compound	space group	system	method	result
Hf-V-Mn compound Hf₃VMn₈	P3m1	-	PBEsol+DMFT at 600 K with a fixed double counting, paramagnetic	paramagnet's gap by DMFT 0.0 eV; mass enhancement by DMFT 2.76; electronic heat capacity coefficient γ by DMFT, per formula unit 162.4 mJ/(mol K²); largest instantaneous local moment along one axis by DMFT 2.60 μB; paramagnet's largest lasting local moment along one axis by DMFT 1.58 μB
ordered W₀.₅Mo₀.₅Se₂	P-6m2	600 K	r²SCAN+rVV10	lattice thermal conductivity (a) 25 W/(m K); lattice thermal conductivity (b) 25 W/(m K); lattice thermal conductivity (c) 0.86 W/(m K)
B20 NiSi	P2₁3	uniaxial [111] strain of +2.4%, laterally clamped	r2SCAN	mean distance to the nearest neighbour 2.350 Å; shortest distance from Si to its first shell of neighbours 2.342 Å; longest distance from Si to its first shell of neighbours 2.454 Å
Rh-Pd-Pt-Sn compound RhPdPtSn	Pmmm	-	r2SCAN	field gradient Vzz (Rh) -5.40 ×10²¹ V/m²; field gradient Vzz (Pd) -4.84 ×10²¹ V/m²; field gradient's asymmetry (Pd) 0.15; quadrupole coupling size (Pd) 77.3 MHz; highest NQR line (Pd) 23.1 MHz